r²SCAN predicts that tetragonal Ca3TiO5 (P4/mbm, #127) has a theoretical density of 3.57 g cm⁻³, an E_compound − E_competing phases of 56 meV atom⁻¹ and a cohesion energy of 6.09 eV atom⁻¹.
HSE06 gives monoclinic Mn3Al9Ga (Cm, #8) (two dopants in close proximity) (remark: doubtful: it includes the strain energy of another functional's geometry) a pairwise interaction energy ΔE_int (positive = repulsive) of -0.025 eV.
r²SCAN+rVV10 gives Ti21.4Nb8Si2.6O68 glass (remark: a learned potential made the glass; this method failed its lab check; its conductivities tend to be low) a thermal conductivity (Allen-Feldman, 300 K) of 1.02 W m-1 K-1 and a heat diffusivity at 300 K of 0.419 mm²/s.
r²SCAN+rVV10 predicts that Fm-3m PbS(100) on 6H SiC(10-10) has a minimum distance across the interface d_min of 1.85 angstrom.
HSE06 gives LaIn3S6 (P21/m) a calculated direct band gap of 2.05 eV and a calculated band gap in the presence of spin-orbit coupling of 1.99 eV.
r²SCAN gives monoclinic Rh3Cu (C2/m, #12) an unscreened Drude plasma frequency ħω_p of 5.94 eV, an unscreened plasma energy (minimum over polarisation directions) of 3.42 eV, a lowest plasmon energy ħω_pl of 21.01 eV, a LSPR quality factor −ε′/ε″ (λ = 633 nm) of 1.0, a percentage of solar radiation absorbed by an opaque slab of 20 % and a visible transmittance T_vis at a film thickness of 10 nm of 13 %.
r²SCAN gives rhombohedral Ba6RhPd2Pt (R3, #146) a volume per atom of 39 Å3/atom.
r²SCAN with HSE06 band edges gives interstitial O in SrIn2O4 (Pnma) (remark: further charges may be stable) a transition level ε(2+/+) measured from the VBM of 0.63 eV, a transition level ε(2+/+) measured down from the CBM of 2.84 eV, a transition level ε(+/0) measured from the VBM of 0.90 eV and a transition level ε(+/0) measured down from the CBM of 2.56 eV.
r²SCAN gives orthorhombic TiV4Al (Cmmm, #65) (remark: The state that began with all its spins parallel has lost its moments, and lies 29 meV per spin above this order in r2SCAN, which is far less than parallel spins do in the model. So its spins don't follow the model, and none of these values can be relied on) a paramagnetic Curie temperature θp of -671 K.
r²SCAN with HSE06 band edges gives a Cr substitutional on Ga in perovskite YGaO3 (Pnma, #62) (remark: Its formation energy is below zero at every Fermi level, so either the crystal takes up this defect in bulk, or a competing phase that would limit it isn't listed) an emission bandwidth at 300 K for electron capture by a center of charge +1 of 0.64 eV.
r²SCAN+U+rVV10 shifted to the HSE06 gap gives trigonal Na6Mn3Br14 (P3, #143) a real part of the refractive index at 589 nm with the electric field perpendicular to c of 1.83 and a nc(589 nm) of 1.95.
HSE06 gives the (100) surface of Cu5In (Cmmm) (7.6 Å film) a calculated VBM–CBM gap of 0.0 eV.
PBEsol+DMFT gives MnZn3Se4 (P-42m) a calculated VBM–CBM gap of 1.9 eV.
PET-MAD-S 1.6 (machine-learned potential) predicts that orthorhombic SnGe5 (Imm2, #44) has a volume per atom of 25 Å3/atom.
r²SCAN predicts that Pb3SnSe2S2 (C2/m) has a mean interatomic distance between sulfur and its 6 nearest neighbouring atoms of 2.987 angstrom and a mean interatomic distance between selenium and its 6 nearest neighbouring atoms of 3.053 angstrom.
PBEsol gives V4SnC2Se (P-6m2) an elastic stiffness coefficient c33 of 296.0 GPa, an elastic stiffness coefficient c44 of 104.2 GPa, a Poisson's ratio νH in the Hill approximation of 0.272, a vL (polycrystal) of 6.543 km s⁻¹, a transverse elastic wave velocity in the polycrystal of 3.664 km s⁻¹ and a Debye temperature derived from elastic moduli of 523.5 K.
r²SCAN+U predicts that trigonal SrMnSbO6 (P312, #149) has a Mn 3d electron count per atom (filled states) of 4.7, a normalized first moment of the occupied Mn 3d projected density of states about EF of -3.66 eV, a Sb 5s electron count per atom (filled states) of 0.7, a normalized first moment of the occupied Sb 5s projected density of states about EF of -7.33 eV, a Sb 5p electron count per atom (filled states) of 1.0 and a normalized first moment of the occupied Sb 5p projected density of states about EF of -4.16 eV.
MACE-MPA-0 (machine-learned potential) gives Y2In2GaN5 (R-3m) (remark: without LO-TO splitting) an ω_max(Γ) of 505 1/cm.
r²SCAN gives CoNi4Ga5 (P4/mmm) a magnetization of 0.084 T and a spin polarization at EF of 2 %.
r²SCAN predicts that monoclinic Pt2GaSn (P21/m, #11) has a spectral width of the indefinite-permittivity range of 0.00 eV and a mean imaginary dielectric constant ε₂ due to interband transitions at wavelengths of 800 to 2500 nm of 23.
r²SCAN+D3(BJ) gives an atomically thin sheet of monoclinic ordered PtS0.5Se1.5 (Cm, #8) (1-layer) an energy of cleavage of 0.4 J/m².
r²SCAN+rVV10 predicts that orthorhombic Cs3OCl (Pnma, #62) has an absolute value of the nuclear quadrupole coupling constant of chlorine of 1.71 MHz and a highest pure quadrupole resonance frequency of chlorine of 0.949 MHz.
r²SCAN gives trigonal AgAuNb2Se4 (P-3m1, #164) an ε1 at 633 nm of 7.6 and an Im(ε) at 633 nm of 9.8.
r²SCAN predicts that MgAl4O7 (C2/c) has a shear modulus of 59 GPa and a modulus of elasticity of 156 GPa.